| Compound | Functional | Remark | Formation energy [eV/atom] |
|---|---|---|---|
| amorphous Sb12Si7Se70.5S10.5 | r2SCAN+D3 | a learned potential made the glass; the network and its density may be an artifact of the potential | -0.099 |